Computed values

According to r2SCAN+rVV10 shifted to the HSE06 gap, Pb2CdO2BrCl (space group Cm) has a refractive index at long wavelengths of 2.18, an electronic permittivity of 4.75, a refractive index at 589 nm of 2.27, a birefringence at long wavelengths of 0.060, a birefringence at 589 nm of 0.062 and a Abbe number of 18.
According to r2SCAN and r2SCAN+rVV10, AgInTeS (space group Cc) has a highest polar longitudinal frequency of 325 cm-1.
According to r2SCAN+rVV10 with HSE06 band edges, InSe(0001) (P-6m2) with a LaMg3(111) (Fm-3m) overlayer (remark: this method failed a lab check: a barrier's change between two metals on one substrate) has an electron barrier of 0.759 eV and a hole barrier of 0.342 eV.
At the r²SCAN level, LiBeN (space group P21/c) shows a rms displacement along one axis at 298 K (Li) of 0.101 Å, a rms displacement along one axis at 298 K (Be) of 0.076 Å and a rms displacement along one axis at 298 K (N) of 0.073 Å.
At the r²SCAN level, Ca2Ag4Ga5 (space group Immm) shows a nearest neighbours (Ag–Ga) of 2.65 Å, a nearest neighbours (Ga–Ga) of 2.65 Å and a nearest neighbours (Ca–Ag) of 3.09 Å.
According to r2SCAN+rVV10, ordered Ba0.75Sr0.25Te (space group Cmmm) has a mean on site force constant (Ba) of 62 N/m, a mean on site force constant (Sr) of 51 N/m and a mean on site force constant (Te) of 57 N/m.
According to r2SCAN+U, Fe2TiO4 (iron orthotitanate) (space group C2/c) has a field gradient Vzz (Ti) of -3.47 ×10²¹ V/m², a field gradient's asymmetry (Ti) of 0.58, a quadrupole coupling size (Ti) of 20.7 MHz and a highest NQR line (Ti) of 4.29 MHz.
According to r²SCAN, RhIrPt6 (space group P4/mmm) has an energy of formation of 0.04 eV per atom.